Simulation summary

According to DFT (PBEsol), Au2 Nb2 Rh1 in Immm, orthorhombic has a conventional cell volume (Z = 2) of 162.3 Å³.

According to HSE06 hybrid DFT, Ca4 Hg1 Mg1 P4 in Cm, monoclinic has a volume of the conventional unit cell (20 atoms) of 473.0 Å³.

According to r2SCAN meta-GGA, Co1 Cs1 P2 Tc1 in I-4m2, tetragonal has a conventional cell volume of 220.9 Å³ and a number of formula units Z of 2.

At the MS-B86bl level, Na1 O8 Sc1 W2 in I-4, tetragonal shows a cell volume V of 293.1 Å³ and a number of atoms in the cell of 24.

At the PET-OMAD-S (machine-learned potential) level, Ba2 N1 in R-3m, rhombohedral shows a cell volume (hexagonal axes) of 309.6 Å³ and a number of formula units Z of 3.

According to SCAN, åkermanite (Ca2MgSi2O7) has a volume of the conventional unit cell (24 atoms) of 302.4 Å³ and a volume per atom of 12.60 Å³.

According to r2SCAN meta-GGA, Hf3Os5Ga2 in R-3m has a unit cell volume (hexagonal axes) of 473.7 Å³ and a number of formula units Z of 3.

According to r2SCAN meta-GGA, B48 K6 Np1 in Pm-3m, cubic has a volume of the conventional unit cell of 586.9 Å³ and a number of formula units Z of 1.

At the MACE-MPA-0 (machine-learned potential) level, V5Pd in Cmmm shows a unit cell volume (Z = 2) of 163.2 Å³.

According to vdW-DF2, Fe14CoNi in I4/mmm has a unit cell volume of 393.2 Å³ and a number of formula units Z of 2.

According to PET-MAD-S 1.6 (machine-learned potential), γ-In2Se3 has a volume of the conventional unit cell (Z = 6) of 888.3 Å³.

According to HSE06 hybrid DFT, Cr1 Cu2 Pd1 in P4/mmm, tetragonal has a unit cell volume of 55.13 Å³ and a number of formula units Z of 1.

At the r2SCAN+D4 level, Bi1 Na1 S2 in R-3m, rhombohedral shows a volume of the conventional unit cell (hexagonal axes) of 361.3 Å³, a number of atoms in the cell of 12 and a volume per atom of 30.11 Å³.

At the DFT (PBE) level, Ag1 Pd3 Sn1 in R3m, rhombohedral shows a cell volume (hexagonal axes) of 269.8 Å³ and a number of atoms in the cell of 15.

At the optB88-vdW level, In3Al3P2Sb4 in P3m1 shows a volume of the unit cell of 357.1 Å³ and a number of formula units Z of 1.

At the WC level, Ca1 Mg2 Sb2 in P-3m1, trigonal shows a unit cell volume of 138.8 Å³, a number of atoms in the cell of 5 and a volume per atom of 27.76 Å³.

At the EAM (force field) level, Co1 Ni2 Pt1 in P2/m, monoclinic shows a unit cell volume (4 atoms) of 46.47 Å³.

According to MS1, Ca2PdAuP2 in P-6m2 has a conventional cell volume of 123.9 Å³ and a number of atoms in the cell of 6.

At the r2SCAN meta-GGA level, Ag1 Ba2 In1 in P4/mmm, tetragonal shows a unit cell volume of 145.4 Å³ and a number of formula units Z of 1.

According to DFT (PBEsol), Cs2SrCaH6 in Fm-3m has a unit cell volume of 812.9 Å³ and a number of formula units Z of 4.

According to DFT (PBEsol), Lu2Pb2O7 in Fd-3m has a unit cell volume of 1156 Å³ and a number of formula units Z of 8.

According to r2SCAN+U+rVV10, Ti2SnO4 in I41/a has a volume of the conventional unit cell (28 atoms) of 366.0 Å³.

According to PET-MAD-S 1.6 (machine-learned potential), Ag1 Al1 Mo2 O8 in P2/c, monoclinic has a unit cell volume (24 atoms) of 273.2 Å³.

At the TPSS level, KGeSb in P63mc shows a unit-cell volume of 190.7 Å³, a number of formula units Z of 2 and a volume per atom of 31.79 Å³.

At the r2SCAN+rVV10 level, Ba2 Bi2 Sn1 in Immm, orthorhombic shows a cell volume V (10 atoms) of 376.3 Å³.

At the r2SCAN+rVV10 level, FrHgCmSe3 in Cmcm shows a unit cell volume of 777.1 Å³ and a number of atoms in the cell of 24.

At the r2SCAN meta-GGA level, Cu1 Fe5 Ti6 in Immm, orthorhombic shows a cell volume (24 atoms) of 324.5 Å³.

According to SevenNet-l3i5 (machine-learned potential), Ge1 O6 Zr2 in C222, orthorhombic has a volume of the conventional unit cell (Z = 2) of 415.2 Å³ and a volume per atom of 23.07 Å³.

According to r2SCAN meta-GGA, Cu1 Ni2 Pt2 Ru3 in I4mm, tetragonal has a unit cell volume of 208.6 Å³ and a number of formula units Z of 2.

At the MACE-MPA-0 (machine-learned potential) level, Sr2BiNbO6 in Pmm2 shows a unit cell volume (10 atoms) of 175.3 Å³.

At the r2SCAN+rVV10 level, Na4BaSb2 in R-3m shows a volume of the unit cell (hexagonal axes) of 652.9 Å³ and a number of atoms in the cell of 21.

According to DFT-LDA, zinc-blende InP in F-43m, cubic has a cell volume V (Z = 4) of 197.4 Å³.